crystal, space group, functional, result
La5InS4, I4/m, r2SCAN+rVV10, mean Bader charge (La) 1.55 e; mean Bader charge (In) -1.64 e; mean Bader charge (S) -1.53 e
Sr3Ca5Mn4Fe4O24, Cm, r2SCAN+U, mean Bader charge (Sr) 1.61 e; mean Bader charge (Ca) 1.62 e; mean Bader charge (Mn) 2.00 e; mean Bader charge (Fe) 1.97 e; mean Bader charge (O) -1.20 e